Calculations on silicon tantalum yttrium oxynitride glass (Si0.52Ta0.27Y0.21O1.236N0.53) with r²SCAN (remark: a learned potential made the glass) yield a formation energy E_f of -2.468 eV/atom. With r²SCAN, we obtain for tetragonal HfMoN in P4/nmm a reflectance (λ = 450 nm) of 47 %, a reflectance (λ = 550 nm) of 38 %, a reflectance (λ = 633 nm) of 47 % and a reflectance (λ = 650 nm) of 48 %. Calculations on Sn-119 Mossbauer data on monoclinic CaMg5Sn6 in C2/m with r²SCAN yield an average isomer shift relative to CaSnO3 or SnO2 of 2.35 mm/s. With HSE06, we obtain for the Hf_Zr-Cl_O associate in monoclinic zirconia a complex binding energy (EF at midgap, energy cost of separating the pair) of 0.00 eV, a complex binding energy (EF at the CBM, energy cost of separating the pair) of 0.00 eV and a complex binding energy (neutral pair from neutral constituents, energy cost of separating the pair) of 0.00 eV.